{"compound": "Ti5AgAl4", "space_group": "P4/mmm", "method": "PET-MAD-S 1.6 (machine-learned potential)", "lowest zone-centre optic mode frequency (negative when imaginary) [1/cm]": 69.22}
{"compound": "CdHgZn2Se4", "space_group": "Cm", "system": "+2% uniaxial strain along [100]", "method": "Stillinger-Weber (force field)", "lowest zone-centre optic mode frequency (negative when imaginary) [1/cm]": 59.99}
{"compound": "FeCr3Nb2", "space_group": "R-3m, rhombohedral", "method": "MACE-MPA-0 (machine-learned potential)", "lowest zone-centre optic mode frequency (negative when imaginary) [1/cm]": 86.26}
{"compound": "BaPtZnIn", "space_group": "R3m", "system": "+0.75% uniaxial strain along [0001]", "method": "r2SCAN", "lowest zone-centre optic mode frequency (negative when imaginary) [1/cm]": 59.25}
{"compound": "CuPN2", "space_group": "I-42d, tetragonal", "method": "r²SCAN+D3(BJ)", "lowest zone-centre optic mode frequency (negative when imaginary) [1/cm]": 120.5, "direction-averaged optical dielectric constant": 6.072, "orientationally averaged refractive index in the long-wavelength limit": 2.464, "n_e − n_o": -0.031}
{"compound": "Cu2ThK2S4", "space_group": "C2/m, monoclinic", "system": "at 4.5 gigapascals", "method": "PBEsol", "lowest zone-centre optic mode frequency (negative when imaginary) [1/cm]": 82.09}
{"compound": "BaAg2SnS2Se2", "space_group": "C2", "system": "+2% biaxial strain in the (001) plane", "method": "PET-OMat-S+D3(BJ) (machine-learned potential)", "lowest zone-centre optic mode frequency (negative when imaginary) [1/cm]": 40.72}
{"compound": "GaMg2AgTe4", "space_group": "I-42m, tetragonal", "method": "r2SCAN", "lowest zone-centre optic mode frequency (negative when imaginary) [1/cm]": 40.11, "in-plane (⊥ c) lattice thermal conductivity at 300 K [W/m·K]": 2.856, "mean κ_lat of the monoisotopic crystal at T = 300 K [W/m·K]": 2.884}
{"compound": "AuNi2Pt3", "space_group": "P4/mmm, tetragonal", "system": "at 2.5 gigapascals", "method": "HSE06", "remark": "doubtful", "lowest zone-centre optic mode frequency (negative when imaginary) [1/cm]": -302.1}
{"compound": "Pt4MoV", "space_group": "Pmmm, orthorhombic", "method": "PBEsol", "lowest zone-centre optic mode frequency (negative when imaginary) [1/cm]": 74.21}
{"compound": "Cs2PdH6", "space_group": "Fm-3m", "method": "r²SCAN+D3(BJ)-ATM", "lowest zone-centre optic mode frequency (negative when imaginary) [1/cm]": 59.67, "direction-averaged optical dielectric constant": 2.716, "orientationally averaged refractive index in the long-wavelength limit": 1.648, "n_e − n_o": 0.000}
{"compound": "Zn3V2O8", "space_group": "P-1", "system": "at 5 GPa", "method": "r2SCAN", "lowest zone-centre optic mode frequency (negative when imaginary) [1/cm]": 37.29}
{"compound": "AlBrI2", "space_group": "Cm, monoclinic", "method": "r²SCAN+D3(BJ)", "lowest zone-centre optic mode frequency (negative when imaginary) [1/cm]": 37.04}
{"compound": "In5Al3As8", "space_group": "R3m", "method": "PBEsol", "lowest zone-centre optic mode frequency (negative when imaginary) [1/cm]": 24.58, "lattice thermal conductivity at 300 K, averaged over x, y and z [W/m·K]": 12.81, "in-plane (⊥ c) lattice thermal conductivity at 300 K [W/m·K]": 14.91, "lattice thermal conductivity in the c direction at 300 K [W/m·K]": 8.613, "mean κ_lat of the monoisotopic crystal at T = 300 K [W/m·K]": 12.82}
{"compound": "Mg2Zn3S5", "space_group": "Imm2", "method": "PBEsol", "lowest zone-centre optic mode frequency (negative when imaginary) [1/cm]": 64.77, "lattice thermal conductivity at 300 K, averaged over x, y and z [W/m·K]": 13.29, "mean κ_lat of the monoisotopic crystal at T = 300 K [W/m·K]": 13.78}
{"compound": "La2Ge2Se", "space_group": "R-3m, rhombohedral", "system": "at 8 gigapascals", "method": "r2SCAN", "lowest zone-centre optic mode frequency (negative when imaginary) [1/cm]": 108.8}
{"compound": "Pb2PtRhTi2", "space_group": "P-6m2, hexagonal", "system": "using the Ti2RhPtAl2 cell parameters", "method": "PET-OMat-S (machine-learned potential)", "lowest zone-centre optic mode frequency (negative when imaginary) [1/cm]": 51.10}
{"compound": "tetragonal YC2", "system": "uniaxial strain ∥ [110]: -1%", "method": "HISS", "lowest zone-centre optic mode frequency (negative when imaginary) [1/cm]": 332.5}
{"compound": "LiBSiS4", "space_group": "I-4, tetragonal", "method": "PET-OMAD-S (machine-learned potential)", "lowest zone-centre optic mode frequency (negative when imaginary) [1/cm]": 112.3, "lattice thermal conductivity at 300 K, averaged over x, y and z [W/m·K]": 7.532, "in-plane (⊥ c) lattice thermal conductivity at 300 K [W/m·K]": 7.450, "lattice thermal conductivity in the c direction at 300 K [W/m·K]": 7.695, "mean κ_lat of the monoisotopic crystal at T = 300 K [W/m·K]": 7.600}
{"compound": "KCsH2I4", "space_group": "I422, tetragonal", "system": "at 1 gigapascals", "method": "PBEsol", "lowest zone-centre optic mode frequency (negative when imaginary) [1/cm]": 14.32}
{"compound": "LaNiP", "space_group": "I41md", "method": "HSE06", "lowest zone-centre optic mode frequency (negative when imaginary) [1/cm]": 90.61}
{"compound": "SnCa", "space_group": "Cmcm, orthorhombic", "method": "LDA", "lowest zone-centre optic mode frequency (negative when imaginary) [1/cm]": 55.94}
{"compound": "AgPt3Pd", "space_group": "C2/c, monoclinic", "method": "EAM (force field)", "lowest zone-centre optic mode frequency (negative when imaginary) [1/cm]": 64.80}
{"compound": "In6PAs4Sb", "space_group": "P3m1, trigonal", "method": "PET-OMAD-S (machine-learned potential)", "lowest zone-centre optic mode frequency (negative when imaginary) [1/cm]": 18.51, "lattice thermal conductivity at 300 K, averaged over x, y and z [W/m·K]": 6.992, "in-plane (⊥ c) lattice thermal conductivity at 300 K [W/m·K]": 7.815, "lattice thermal conductivity in the c direction at 300 K [W/m·K]": 5.347, "mean κ_lat of the monoisotopic crystal at T = 300 K [W/m·K]": 7.004}